Task: estimate the r2SCAN meta-GGA result for Ti8Si [#69].
Answer: density 4.49 g/cm³, energy above competing phases 42 meV/atom, cohesive energy 4.88 eV/atom and states at Fermi level 0.66 per eV per atom

Q: What does HSE06 hybrid DFT give for BaSiOSe2 [#19]?
A: The density is 4.368 g/cm³, the mean distance to the nearest neighbour is 2.110 Å, the lattice constant a is 4.779 Å, the lattice constant b is 8.659 Å, the lattice constant c is 12.47 Å and the mean distance from the Ba site to its first shell of neighbours is 2.774 Å.

Task: estimate the r2SCAN meta-GGA result for CdGa6GeAs8 [#111].
Answer: density 5.34 g/cm³, energy above competing phases 19 meV/atom and cohesive energy 3.17 eV/atom

Task: estimate the r2SCAN meta-GGA result for Mn2CuAl3 [P4/mmm].
Answer: density 5.21 g/cm³, energy above competing phases 2 meV/atom, cohesive energy 3.82 eV/atom and states at Fermi level 0.36 per eV per atom

Task: estimate the r2SCAN meta-GGA result for CoIr3 [Pm-3m].
Answer: density 19.49 g/cm³, energy above competing phases 42 meV/atom, cohesive energy 6.48 eV/atom and states at Fermi level 0.90 per eV per atom

Task: estimate the r2SCAN+rVV10 result for non-crystalline 78ZnO-18.9Al2O3-3In2O3 (mol%) (remark: a learned potential made the glass).
Answer: density 4.69 g/cm³

Task: estimate the r2SCAN+rVV10 result for non-crystalline 95.8HfO2-4.2La2O3 (mol%) (remark: a learned potential made the glass).
Answer: density 9.317 g/cm³, Young's modulus 151.402 GPa, mean coordination of the cations 6.668, mean bond length 2.151 Å and formation energy -3.743 eV/atom

Q: What does r2SCAN+rVV10 give for non-crystalline 47HfO2·40ZrO2·13TiO2 (remark: a learned potential made the glass)?
A: The density is 7.44 g/cm³.

Q: What does r2SCAN meta-GGA give for Pb2MgGeS4 [#25]?
A: The density is 5.837 g/cm³, the lattice constant a is 3.917 Å, the lattice constant b is 5.740 Å and the mean distance from the Ge site to its 6 nearest neighbours is 2.750 Å.

Task: estimate the r2SCAN+U result for Fe2GeO5 [#2].
Answer: density 4.95 g/cm³ and energy above competing phases 28 meV/atom

Q: What does r2SCAN+D4 give for Bi2Se2S [#166]?
A: The density is 7.13 g/cm³ and the energy above competing phases is -2 meV/atom.

Task: estimate the r2SCAN+U result for Fe4V3O12 [#148].
Answer: density 4.76 g/cm³

Q: What does r2SCAN meta-GGA give for BiInO3 [Pna21]?
A: The density is 8.72 g/cm³, the energy above competing phases is 28 meV/atom and the cohesive energy is 4.16 eV/atom.

Task: estimate the r2SCAN meta-GGA result for CoNi [#51].
Answer: density 9.19 g/cm³

Task: estimate the r2SCAN meta-GGA result for ordered Hf0.25Ti0.75N [#47].
Answer: density 7.760 g/cm³, mean distance to the nearest neighbour 2.132 Å, lattice constant a 3.065 Å, lattice constant b 4.320 Å, lattice constant c 6.111 Å and mean distance from the Ti site to its 6 nearest neighbours 2.158 Å

Task: estimate the r2SCAN meta-GGA result for Zr2TaFe6 [R-3m].
Answer: density 8.92 g/cm³, energy above competing phases 11 meV/atom, cohesive energy 5.41 eV/atom and states at Fermi level 0.66 per eV per atom

Task: estimate the r2SCAN+rVV10 result for non-crystalline 74HfO2·26TiO2 (remark: a learned potential made the glass).
Answer: density 8.19 g/cm³

Task: estimate the r2SCAN meta-GGA result for BaLa3Y2ScHfO12 [#2].
Answer: density 6.51 g/cm³, energy above competing phases 30 meV/atom and cohesive energy 7.06 eV/atom

Q: What does r2SCAN+U give for MnGa2F6 [#74]?
A: The density is 3.55 g/cm³ and the energy above competing phases is 97 meV/atom.

Q: What does r2SCAN+rVV10 give for amorphous Sb48Ge16Te36 (remark: a learned potential made the glass)?
A: The density is 5.795 g/cm³, the Young's modulus is 24.945 GPa, the mean coordination is 2.923, the mean bond length is 2.808 Å and the formation energy is 0.074 eV/atom.

Q: What does r2SCAN meta-GGA give for LuNi7O12 [#204]?
A: The density is 7.12 g/cm³, the cohesive energy is 4.92 eV/atom and the states at Fermi level is 0.19 per eV per atom.

Task: estimate the r2SCAN+rVV10 result for NaYAg2 [P4/nmm].
Answer: density 5.88 g/cm³, energy above competing phases 84 meV/atom, cohesive energy 3.10 eV/atom and states at Fermi level 0.47 per eV per atom

Q: What does DFT (PBEsol) give for YGe2 [#141]?
A: The density is 6.15 g/cm³, the energy above competing phases is 111 meV/atom and the states at Fermi level is 0.35 per eV per atom.

Task: estimate the r2SCAN+rVV10 result for non-crystalline 36.4Nb2O5-39.4HfO2-15.2Y2O3-9.1ZrO2 (mol%) (remark: a learned potential made the glass).
Answer: density 5.92 g/cm³

Q: What does r2SCAN meta-GGA give for Ti3Nb2Mn5 [#166]?
A: The density is 7.34 g/cm³, the cohesive energy is 4.38 eV/atom and the states at Fermi level is 0.70 per eV per atom.

When Ba6Ga5N (R-3c) is measured, the density is 5.21 g/cm³ (trigonal, calculated from X-ray cell).
Q: What does r2SCAN meta-GGA give for Ba6Ga5N [#167]?
A: The density is 5.21 g/cm³, the energy above competing phases is -37 meV/atom, the cohesive energy is 3.17 eV/atom and the states at Fermi level is 0.55 per eV per atom.

Task: estimate the r2SCAN+rVV10 result for Cs2PtC18H18Cl6 [#164].
Answer: density 2.88 g/cm³, energy above competing phases 47 meV/atom and cohesive energy 4.76 eV/atom

Q: What does r2SCAN+rVV10 give for C2H5CuINS [#159]?
A: The density is 2.82 g/cm³.

Task: estimate the LAK result for K2Na3SiP3 [#14].
Answer: density 2.14 g/cm³ and energy above competing phases 42 meV/atom

Task: estimate the r2SCAN+rVV10 result for PaCu2As2 [#12].
Answer: density 9.10 g/cm³, energy above competing phases 72 meV/atom, cohesive energy 4.79 eV/atom and states at Fermi level 0.31 per eV per atom

Task: estimate the r2SCAN meta-GGA result for Ba2GeF8 [#12].
Answer: density 4.94 g/cm³

Task: estimate the r2SCAN+U+rVV10 result for Y2CoSnO6 [#146].
Answer: density 5.98 g/cm³ and energy above competing phases 75 meV/atom